Simulation summary

Q: What does Boltzmann equation in r2SCAN give for Zn₅Ga₂₀O₂N₂₂ (Imm2, no. 44) (temperature: 300)?
A: The average frequency-normalised phonon broadening at 300 K at the r2SCAN level is 0.3 % and the r2SCAN BTE coherent share of κ_lat at 300 K is 1.41 %.